First-principles data

## cubic BaF2(110) deposited on cubic TbNiSb(110)
r²SCAN+rVV10 with HSE06 band edges results
remark: 4f levels left out
valence-band offset (BaF2 minus TbNiSb): -5.58 eV
conduction-band offset (BaF2 minus TbNiSb): 2.81 eV

## monoclinic Ga2O3(100) deposited on tetragonal ZnF2(101)
r²SCAN+rVV10 with HSE06 band edges results
valence-band offset (Ga2O3 minus ZnF2): 1.55 eV
conduction-band offset (Ga2O3 minus ZnF2): -0.43 eV

## Fm-3m NaCl(110) on P42/nmc Zn3P2(100), fit 3
r²SCAN+rVV10 with HSE06 band edges results
valence-band offset (NaCl minus Zn3P2): -4.17 eV
conduction-band offset (NaCl minus Zn3P2): 1.35 eV

## I-43d Bi4Ge3O12(100) on F-43m GaN(100)
r²SCAN+rVV10 with HSE06 band edges results
valence-band offset (Bi4Ge3O12 minus GaN): 0.36 eV

## tetragonal ZnF2(100) deposited on monoclinic In2Ge2O7(111)
r²SCAN+rVV10 with HSE06 band edges results
valence-band offset (ZnF2 minus In2Ge2O7): -1.68 eV
conduction-band offset (ZnF2 minus In2Ge2O7): 0.600 eV

## chalcopyrite MgGeAs2(110) deposited on cubic Ge(110)
hybrid DFT (HSE06) results
remark: not checked against measurements
valence-band offset (MgGeAs2 minus Ge): -0.89 eV
conduction-band offset (MgGeAs2 minus Ge): -0.07 eV

## tetragonal AlGaAs2(100) [zincblende (110)] deposited on tetragonal CuAlSe2(110)
r²SCAN+rVV10 with HSE06 band edges results
remark: not checked against measurements
valence-band offset (AlGaAs2 minus CuAlSe2): 0.60 eV
conduction-band offset (AlGaAs2 minus CuAlSe2): 0.04 eV

## P21/c TaON(100) on R-3 BaSnF6(10-10)
r²SCAN+rVV10 with HSE06 band edges results
valence-band offset (TaON minus BaSnF6): 3.88 eV
conduction-band offset (TaON minus BaSnF6): -0.793 eV

## I-42d AgInS2(101) on I-42d ZnSiAs2(101), fit 2
hybrid DFT (HSE06) results
remark: this method missed its lab check
valence-band offset (AgInS2 minus ZnSiAs2): -0.13 eV
conduction-band offset (AgInS2 minus ZnSiAs2): -0.37 eV

## tetragonal Cu2CdSiTe4(110) deposited on rhombohedral RbHoSe2(10-14)
r²SCAN+rVV10 with HSE06 band edges results
remark: 4f levels left out
valence-band offset (Cu2CdSiTe4 minus RbHoSe2): 0.449 eV
conduction-band offset (Cu2CdSiTe4 minus RbHoSe2): -0.975 eV

## cubic BaTe(100) deposited on tetragonal AgTcO4(101)
r²SCAN+rVV10 with HSE06 band edges results
valence-band offset (BaTe minus AgTcO4): 2.11 eV
conduction-band offset (BaTe minus AgTcO4): 1.64 eV

## F-43m GaN(110) on I-42d AgInSe2(101)
r²SCAN+rVV10 with HSE06 band edges results
valence-band offset (GaN minus AgInSe2): -0.810 eV
conduction-band offset (GaN minus AgInSe2): 1.31 eV

## tetragonal HfO2(001) deposited on rhombohedral MgTiO3(10-14), fit 3
r²SCAN+rVV10 with HSE06 band edges results
valence-band offset (HfO2 minus MgTiO3): -0.382 eV
conduction-band offset (HfO2 minus MgTiO3): 0.656 eV

## fluorite ThO2(111) deposited on PbFCl-type LaSF(001)
r²SCAN+rVV10 with HSE06 band edges results
valence-band offset (ThO2 minus LaSF): -1.03 eV
conduction-band offset (ThO2 minus LaSF): 2.65 eV

## cubic SrTiO3(100) deposited on cubic GaAs(100), fit 2
r²SCAN+rVV10 with dielectric-dependent hybrid r²SCAN band edges results
remark: this method missed its lab check
valence-band offset (SrTiO3 minus GaAs): -2.84 eV
conduction-band offset (SrTiO3 minus GaAs): -0.47 eV
measured: the interface of GaAs with SrTiO3: valence band offset 2.5 eV (GaAs's edge is the higher, film, oxide grown by MBE, XPS), conduction band offset 0.6 eV (GaAs's edge is the higher, film, (001) face, 298 K, type-II; from measured valence offset and band gaps; p-GaAs, XPS)

## P63mc MgTe(10-10) on I-42m Zr3GeO8(001)
r²SCAN+rVV10 with HSE06 band edges results
valence-band offset (MgTe minus Zr3GeO8): 3.35 eV
conduction-band offset (MgTe minus Zr3GeO8): 0.747 eV

## cubic AlAs(110) deposited on tetragonal AgInS2(110), fit 2
r²SCAN+rVV10 results
remark: this method missed its lab check
valence-band offset (AlAs minus AgInS2): 0.09 eV
conduction-band offset (AlAs minus AgInS2): 0.97 eV

## tetragonal AlGaAs2(100) [zincblende (110)] deposited on orthorhombic Ca2SnO4(101)
r²SCAN+rVV10 with HSE06 band edges results
valence-band offset (AlGaAs2 minus Ca2SnO4): 2.81 eV
conduction-band offset (AlGaAs2 minus Ca2SnO4): 0.0903 eV

## P-4m2 HgCdTe2(001) [zincblende (100)] on P-4m2 InGaSb2(001) [zincblende (100)], fit 2
hybrid DFT (HSE06) results
remark: not checked against measurements
valence-band offset (HgCdTe2 minus InGaSb2): -0.40 eV
conduction-band offset (HgCdTe2 minus InGaSb2): -0.06 eV

## pyrochlore La2Zr2O7(110) deposited on cubic SrTiO3(110)
r²SCAN+rVV10 with HSE06 band edges results
valence-band offset (La2Zr2O7 minus SrTiO3): -0.10 eV
conduction-band offset (La2Zr2O7 minus SrTiO3): 2.12 eV

## cubic NaCl(100) deposited on tetragonal La2O2Te(102)
r²SCAN+rVV10 with HSE06 band edges results
valence-band offset (NaCl minus La2O2Te): -3.69 eV
conduction-band offset (NaCl minus La2O2Te): 0.375 eV

## tetragonal CdSnAs2(100) deposited on zinc-blende ZnTe(100), fit 2
r²SCAN+rVV10 with HSE06 band edges results
remark: not checked against measurements
valence-band offset (CdSnAs2 minus ZnTe): 0.53 eV
conduction-band offset (CdSnAs2 minus ZnTe): -1.32 eV

## C2/c CaGa4O7(110) on Fd-3m Si(100)
r²SCAN+rVV10 with HSE06 band edges results
valence-band offset (CaGa4O7 minus Si): -3.64 eV
conduction-band offset (CaGa4O7 minus Si): -0.274 eV

## P3121 Te(10-10) on Fm-3m ZrO2(110)
r²SCAN+rVV10 with HSE06 band edges results
valence-band offset (Te minus ZrO2): 2.03 eV
conduction-band offset (Te minus ZrO2): -2.56 eV

## tetragonal Ba2SnO4(001) deposited on cubic RuS2(100)
r²SCAN+rVV10 with HSE06 band edges results
valence-band offset (Ba2SnO4 minus RuS2): 0.46 eV
conduction-band offset (Ba2SnO4 minus RuS2): 3.14 eV

## tetragonal K2PtCl4(201) deposited on orthorhombic InGaN2(110) [wurtzite (10-10)]
r²SCAN+rVV10 with HSE06 band edges results
valence-band offset (K2PtCl4 minus InGaN2): -1.29 eV
conduction-band offset (K2PtCl4 minus InGaN2): 0.19 eV

## tetragonal CdGeAs2(101) deposited on TiO2(110) (P42/mnm)
r²SCAN+rVV10 with HSE06 band edges results
valence-band offset (CdGeAs2 minus TiO2): 2.77 eV
conduction-band offset (CdGeAs2 minus TiO2): -0.146 eV

## cubic HfPdSn(110) deposited on orthorhombic GeS(100)
r²SCAN+rVV10 with HSE06 band edges results
valence-band offset (HfPdSn minus GeS): 0.54 eV
conduction-band offset (HfPdSn minus GeS): -0.57 eV

## rhombohedral PrAlO3(11-20) deposited on orthorhombic Si2N2O(110), fit 2
r²SCAN+rVV10 with HSE06 band edges results
remark: 4f levels left out
valence-band offset (PrAlO3 minus Si2N2O): -0.844 eV
conduction-band offset (PrAlO3 minus Si2N2O): -2.05 eV

## tetragonal ZrO2(101) deposited on cubic BP(111)B, fit 2
r²SCAN+rVV10 with HSE06 band edges results
valence-band offset (ZrO2 minus BP): -3.62 eV
conduction-band offset (ZrO2 minus BP): 0.125 eV

## P-4m2 InGaAs2(100) [zincblende (110)] on P63/m Ba4Ta2O9(10-10)
r²SCAN+rVV10 with HSE06 band edges results
valence-band offset (InGaAs2 minus Ba4Ta2O9): 1.69 eV
conduction-band offset (InGaAs2 minus Ba4Ta2O9): -3.35 eV

## F-43m InP(100) on I-42d CdGeAs2(100), fit 3
r²SCAN+rVV10 results
remark: not checked against measurements
valence-band offset (InP minus CdGeAs2): -0.43 eV
conduction-band offset (InP minus CdGeAs2): 0.50 eV